## Pt$_5$Ni [P4/mmm, #123]
hybrid DFT (HSE06) results
remark: doubtful
magnetic moment: 3.32 μB/formula unit

## rutile manganese(II) fluoride [P4$_2$/mnm, #136]
DFT (r2SCAN) results
magnetic moment: 0.00 μB/formula unit

## Sc2B2O [R-3m]
DFT (r2SCAN) results
magnetic moment: 0.00 μB/formula unit

## NaBa$_2$MoO$_6$ [R3m, #160]
r2SCAN+U results
remark: the magnetic order is undecided
magnetic moment: 1.0 μB/formula unit

## NbOBrF$_2$ [Cm, #8]
r2SCAN+rVV10 results
magnetic moment: 0.00 μB/formula unit

## PbIrF7 [P-1]
r2SCAN+rVV10 results
magnetic moment: 0.00 μB/formula unit

## Cu2Pd8GaRh2Te20Cl3 [P-3m1]
r2SCAN+rVV10 results
magnetic moment: 0.00 μB/formula unit

## Ca$_2$IrO$_4$ [P-62m, #189]
DFT (r2SCAN) results
remark: the magnetic order is undecided
magnetic moment: 0.33 μB/formula unit

## Sr$_5$Ta$_6$O$_{20}$ [P-1, #2]
r2SCAN+rVV10 results
magnetic moment: 0.00 μB/formula unit

## FeIn8(PF6)7F6 [P1]
PBE0 results
remark: the magnetic order is undecided
magnetic moment: 5.00 μB/formula unit

## MnFePt$_2$Ni$_2$ [P2, #3]
DFT (PBEsol) results
magnetic moment: 0.00 μB/formula unit

## Mn3PtNi4 [C2/m]
hybrid DFT (HSE06) results
remark: another spin order may be lower
magnetic moment: 15.10 μB/formula unit

## Zn$_2$AlTaN$_4$ [I-4, #82]
hybrid DFT (HSE06) results
magnetic moment: 0.00 μB/formula unit

## FePt$_4$Pd$_3$ [I4/mmm, #139]
revTPSS results
magnetic moment: 5.53 μB/formula unit

## Y$_2$GeI$_2$ [R-3m, #166]
HSE06+D3 results
magnetic moment: 0.00 μB/formula unit

## Cs$_2$PbO$_3$ [Cmc2$_1$, #36]
DFT (PBE) results
magnetic moment: 0.00 μB/formula unit